Computed values

WTiO4 in Cmmm was studied in PET-OMAD-S (machine-learned potential), where its cell volume equals 128.8 Å³, its number of atoms in the cell equals 12 and its volume per atom equals 10.73 Å³.
Ir3Au in R-3m was studied in r2SCAN meta-GGA, where its cell volume (hexagonal axes) equals 179.5 Å³ and its number of atoms in the cell equals 12.